DFT results

Formula; Symmetry; Case; Method; Remark; Energy of formation [eV/atom]
Zn5Au6Cu; Cmmm; -; r2SCAN meta-GGA; -; -0.20
Al9Ni2Ba; P6/mmm; -; r2SCAN meta-GGA; -; -0.40
Co1.5Rh0.5MnGe; Fm-3m; randomly mixed alloy; r2SCAN meta-GGA; -; -0.34
ordered Ba0.5Ca0.5S2; P2/c; -; MACE-MPA-0 (machine-learned potential); -; -1.33
silver aluminum telluride (AgAlTe2); I-42d; -; HSE06 hybrid DFT; -; -0.50
NbTi5C3; P31m; -; PET-OMAD-S (machine-learned potential); -; -0.69
AuScGe; F-43m; -; MACE-MPA-0 (machine-learned potential); -; -0.67
Mn0.75Fe0.25CoP; Pnma; random alloy; r2SCAN meta-GGA; -; -0.59
Al4Ti3Ru; P4/mmm; -; DFT (PBEsol); -; -0.42
MoVW2C4; R3m; -; DFT-LDA; doubtful: it includes the strain energy of another functional's geometry; 0.00
AlSc5N6; P4/mmm; -; DFT-LDA; doubtful: it includes the strain energy of another functional's geometry; -2.39
MgCr(CO3)2; P-1; -; HSE06+D3; -; -1.94
AgSeSTaO7; Ama2; -; r²SCAN+D3(BJ); -; -1.59
TlRb2Br3; Immm; -; PET-OMat-S (machine-learned potential); -; -1.58
HgCaNaF6; P42nm; -; r2SCAN meta-GGA; -; -2.59
Ba3Mo2O9; R-3m; -; DFT (PBEsol); -; -2.68
Ag6TeSe6; R-3m; -; r²SCAN+SOC; -; -0.01
Al5B2P2N5; R3m; -; PET-MAD-S 1.6 (machine-learned potential); -; -0.96
RhHgLiF6; P-31c; -; r2SCAN meta-GGA; -; -2.06
Ba2Zn2P2O; C2/m; -; r2SCAN meta-GGA; -; -1.40
BaSiAs2; I-42d; -; HSE06+D3; -; -0.79
BeLi2Br4; I-42m; -; r²SCAN+rVV10; -; -1.47
InAlAg2La; I4mm; 3/3 superlattice; DFT (PBEsol); -; -0.34
PbLi3; Fm-3m; -; r2SCAN meta-GGA; -; -0.39